[r2SCAN] VNO in P21/c: ⟨d_NN⟩ (V site, 7-fold coordination) = 1.977 Å